Simulation summary

Q: What does r²SCAN+rVV10 give for AgBi2Cl8 in P-1?
A: The elastic stiffness constant C44 is 4.8 GPa, the elastic stiffness constant C55 is 6.7 GPa, the elastic stiffness constant C66 is 3.6 GPa, the elastic stiffness constant C14 is 1.9 GPa, the elastic stiffness constant C15 is 3.9 GPa and the elastic stiffness constant C16 is 2.6 GPa.

Q: What does r2SCAN meta-GGA give for Cu8Zn2Ge in C2/m?
A: The elastic stiffness constant C11 is 225 GPa, the elastic stiffness constant C12 is 131 GPa, the elastic stiffness constant C13 is 80.8 GPa, the elastic stiffness constant C22 is 177 GPa, the elastic stiffness constant C23 is 127 GPa and the elastic stiffness constant C33 is 231 GPa.

Q: What does r²SCAN+U give for Sr2NiIrO6 in P1?
A: The elastic stiffness constant C11 is 247 GPa, the elastic stiffness constant C12 is 95.2 GPa, the elastic stiffness constant C13 is 100 GPa, the elastic stiffness constant C22 is 250 GPa, the elastic stiffness constant C23 is 111 GPa and the elastic stiffness constant C33 is 250 GPa.

Q: What does r2SCAN meta-GGA give for SrPtO3 in Cmcm?
A: The elastic stiffness constant C11 is 355 GPa, the elastic stiffness constant C12 is 92.6 GPa, the elastic stiffness constant C13 is 72.3 GPa, the elastic stiffness constant C22 is 215 GPa, the elastic stiffness constant C23 is 134 GPa and the elastic stiffness constant C33 is 312 GPa.

Q: What does r²SCAN+rVV10 give for Y4RhTe2Se in P2/m?
A: The elastic stiffness constant C46 is 15.6 GPa.

Task: estimate the r²SCAN+rVV10 result for K3SiS3 in C2/m.
Answer: elastic stiffness constant C44 20.1 GPa, elastic stiffness constant C55 19.7 GPa, elastic stiffness constant C66 11.1 GPa, elastic stiffness constant C15 5.9 GPa, elastic stiffness constant C25 0.2 GPa and elastic stiffness constant C35 4.9 GPa

Task: estimate the r2SCAN meta-GGA result for ZrTi2N3 in Immm.
Answer: elastic stiffness constant C11 495 GPa, elastic stiffness constant C12 137 GPa, elastic stiffness constant C13 177 GPa, elastic stiffness constant C22 576 GPa, elastic stiffness constant C23 141 GPa and elastic stiffness constant C33 489 GPa

Q: What does r2SCAN meta-GGA give for Sr(AsF6)F in P-1?
A: The elastic stiffness constant C24 is 1.6 GPa, the elastic stiffness constant C25 is 1.1 GPa, the elastic stiffness constant C26 is 5.2 GPa, the elastic stiffness constant C34 is -1.1 GPa, the elastic stiffness constant C35 is -7.9 GPa and the elastic stiffness constant C36 is 1.5 GPa.

Q: What does r2SCAN meta-GGA give for CaLaCuAu in F-43m?
A: The elastic stiffness constant C11 is 89.0 GPa, the elastic stiffness constant C12 is 45.5 GPa and the elastic stiffness constant C44 is 24.5 GPa.

Q: What does r2SCAN meta-GGA give for NASICON-type RbSn2(PO4)3?
A: The elastic stiffness constant C11 is 107 GPa, the elastic stiffness constant C12 is 12.1 GPa, the elastic stiffness constant C13 is 44.0 GPa, the elastic stiffness constant C33 is 169 GPa, the elastic stiffness constant C44 is 69.6 GPa and the elastic stiffness constant C14 is -6.4 GPa.

Task: estimate the r2SCAN meta-GGA result for PtSb2 in Pnnm.
Answer: elastic stiffness constant C11 153 GPa, elastic stiffness constant C12 69.3 GPa, elastic stiffness constant C13 96.7 GPa, elastic stiffness constant C22 234 GPa, elastic stiffness constant C23 53.2 GPa and elastic stiffness constant C33 186 GPa

Q: What does r2SCAN meta-GGA give for Mg3Zr2In3 in Pmmm?
A: The elastic stiffness constant C11 is 137 GPa, the elastic stiffness constant C12 is 39.0 GPa, the elastic stiffness constant C13 is 52.5 GPa, the elastic stiffness constant C22 is 134 GPa, the elastic stiffness constant C23 is 44.1 GPa and the elastic stiffness constant C33 is 139 GPa.

Q: What does r²SCAN+rVV10 give for K2PS5 in P-1?
A: The elastic stiffness constant C45 is -0.2 GPa, the elastic stiffness constant C46 is -2.0 GPa and the elastic stiffness constant C56 is 0.0 GPa.

Task: estimate the r²SCAN+U and PBEsol+U result for Sr3FeMoO7 in I4mm.
Answer: elastic stiffness constant C11 259 GPa, elastic stiffness constant C12 78.9 GPa, elastic stiffness constant C13 83.0 GPa, elastic stiffness constant C33 180 GPa, elastic stiffness constant C44 53.4 GPa and elastic stiffness constant C66 76.6 GPa

Q: What does r2SCAN meta-GGA give for TiCu6Zn in C2/m?
A: The elastic stiffness constant C44 is 96.3 GPa, the elastic stiffness constant C55 is 49.5 GPa, the elastic stiffness constant C66 is 83.4 GPa, the elastic stiffness constant C15 is -32.6 GPa, the elastic stiffness constant C25 is -1.7 GPa and the elastic stiffness constant C35 is 33.3 GPa.

Q: What does r²SCAN+U give for NiCo2SiO4 in Cm?
A: The elastic stiffness constant C11 is 129 GPa, the elastic stiffness constant C12 is 79.4 GPa, the elastic stiffness constant C13 is 109 GPa, the elastic stiffness constant C22 is 301 GPa, the elastic stiffness constant C23 is 125 GPa and the elastic stiffness constant C33 is 170 GPa.

Q: What does r2SCAN meta-GGA give for Ti(CO3)2 (titanium(IV) carbonate) in P21/c?
A: The elastic stiffness constant C46 is 5.1 GPa.

Task: estimate the r2SCAN meta-GGA result for Ca11Re4O24 in I41.
Answer: elastic stiffness constant C11 208 GPa, elastic stiffness constant C12 78.9 GPa, elastic stiffness constant C33 99.1 GPa, elastic stiffness constant C44 49.0 GPa and elastic stiffness constant C66 56.9 GPa

Task: estimate the r²SCAN+rVV10 result for C6H20I4N2O2Pb in P21/c.
Answer: elastic stiffness constant C44 8.1 GPa, elastic stiffness constant C55 6.9 GPa, elastic stiffness constant C66 6.9 GPa, elastic stiffness constant C15 0.0 GPa, elastic stiffness constant C25 -0.2 GPa and elastic stiffness constant C35 -3.8 GPa

Task: estimate the r²SCAN+rVV10 result for C5H16Cl2O9P2Zn in P-1.
Answer: elastic stiffness constant C11 34.5 GPa, elastic stiffness constant C12 12.5 GPa, elastic stiffness constant C13 8.8 GPa, elastic stiffness constant C22 39.2 GPa, elastic stiffness constant C23 12.6 GPa and elastic stiffness constant C33 19.0 GPa

Task: estimate the r²SCAN+rVV10 result for Bi3Se2S2 in C2/m.
Answer: elastic stiffness constant C11 40.1 GPa, elastic stiffness constant C12 42.9 GPa, elastic stiffness constant C13 28.9 GPa, elastic stiffness constant C22 78.0 GPa, elastic stiffness constant C23 47.2 GPa and elastic stiffness constant C33 47.4 GPa

Q: What does r2SCAN meta-GGA give for Ti2Pt3Zn in C2/m?
A: The elastic stiffness constant C44 is 144 GPa, the elastic stiffness constant C55 is 78.7 GPa, the elastic stiffness constant C66 is 112 GPa, the elastic stiffness constant C15 is -3.3 GPa, the elastic stiffness constant C25 is 14.5 GPa and the elastic stiffness constant C35 is -19.3 GPa.

Task: estimate the r²SCAN+rVV10 result for cubic potassium bismuthide.
Answer: elastic stiffness constant C11 18.0 GPa, elastic stiffness constant C12 12.4 GPa and elastic stiffness constant C44 15.7 GPa

Q: What does r²SCAN+U give for La2MnCrO6 in P-1?
A: The elastic stiffness constant C44 is 88.4 GPa, the elastic stiffness constant C55 is 89.9 GPa, the elastic stiffness constant C66 is 83.6 GPa, the elastic stiffness constant C14 is 5.1 GPa, the elastic stiffness constant C15 is -11.7 GPa and the elastic stiffness constant C16 is -10.1 GPa.

Task: estimate the r2SCAN meta-GGA result for Hg2WO4 (mercurous tungstate) in C2/c.
Answer: elastic stiffness constant C11 102 GPa, elastic stiffness constant C12 39.5 GPa, elastic stiffness constant C13 92.3 GPa, elastic stiffness constant C22 62.3 GPa, elastic stiffness constant C23 53.5 GPa and elastic stiffness constant C33 179 GPa

Q: What does r2SCAN meta-GGA give for Ta5Mn4Ni in P4/mmm?
A: The elastic stiffness constant C11 is 435 GPa, the elastic stiffness constant C12 is 138 GPa, the elastic stiffness constant C13 is 166 GPa, the elastic stiffness constant C33 is 404 GPa, the elastic stiffness constant C44 is 91.7 GPa and the elastic stiffness constant C66 is 92.1 GPa.

Task: estimate the r2SCAN meta-GGA result for ZrAgGaAl in Pmmm.
Answer: elastic stiffness constant C44 70.9 GPa, elastic stiffness constant C55 69.4 GPa and elastic stiffness constant C66 77.4 GPa

Q: What does r2SCAN meta-GGA give for Ba3Pb2(BO3)3Cl in C2221?
A: The elastic stiffness constant C44 is 28.4 GPa, the elastic stiffness constant C55 is 31.7 GPa and the elastic stiffness constant C66 is 23.5 GPa.

Task: estimate the r²SCAN+U result for Sr2Co(SeO3)2Cl2 in P21/c.
Answer: elastic stiffness constant C46 0.9 GPa

Task: estimate the r²SCAN+rVV10 and r²SCAN result for TlNbOBr4 in C2.
Answer: elastic stiffness constant C11 27.3 GPa, elastic stiffness constant C12 9.7 GPa, elastic stiffness constant C13 9.2 GPa, elastic stiffness constant C22 67.8 GPa, elastic stiffness constant C23 15.9 GPa and elastic stiffness constant C33 45.8 GPa

Task: estimate the r²SCAN+rVV10 result for V(SH)S in P21/m (remark: elastically unstable).
Answer: elastic stiffness constant C44 -0.8 GPa, elastic stiffness constant C55 0.8 GPa, elastic stiffness constant C66 44.0 GPa, elastic stiffness constant C15 -2.0 GPa, elastic stiffness constant C25 1.6 GPa and elastic stiffness constant C35 0.8 GPa

Task: estimate the r2SCAN meta-GGA result for Sc3Au4Al2 in C2/m.
Answer: elastic stiffness constant C46 -12.4 GPa